Computed values

- tetragonal ordered Hg0.25Mg0.75O in P-4m2: HSEsol+SOC unit cell volume (8 atoms) 102.4 Å³
- rhombohedral Ni2FeSbO6 in R3: PBE0 unit cell volume (hexagonal axes, Z = 3) 313.8 Å³, volume per atom 10.46 Å³
- hexagonal MnFeGa2Rh4O12 in P-6m2: HSE06 hybrid DFT unit cell volume (Z = 1) 209.2 Å³
- hexagonal Cu3Al in P6_3/mmc: PET-OMat-S (machine-learned potential) unit cell volume 98.96 Å³, number of atoms in the cell 8
- trigonal KSb3O8 in P-3m1: HSE06 hybrid DFT unit cell volume 193.4 Å³, number of atoms in the cell 12
- orthorhombic TiVW2 in Cmmm: r²SCAN+rVV10 unit cell volume (8 atoms) 121.1 Å³, volume per atom 15.13 Å³
- tetragonal Cs3CdCl5 in I4/mcm: r²SCAN+rVV10 unit cell volume (36 atoms) 1239 Å³, volume per atom 34.43 Å³
- orthorhombic FePdNi2 in Pmm2: EAM (force field) unit cell volume 97.83 Å³, number of formula units Z 2
- tetragonal AcIrGaSn2 in I4mm: r2SCAN meta-GGA unit cell volume (Z = 2) 240.5 Å³
- tetragonal TiTaRu2 in P4/mmm: WC unit cell volume 59.48 Å³, number of formula units Z 1
- rock salt magnesium sulphide in Fm-3m: DFT (PBEsol) unit cell volume 139.0 Å³, number of formula units Z 4, volume per atom 17.37 Å³
- rhombohedral Ca2Fe9Al8 in R-3m: r2SCAN meta-GGA unit cell volume (hexagonal axes, Z = 3) 846.4 Å³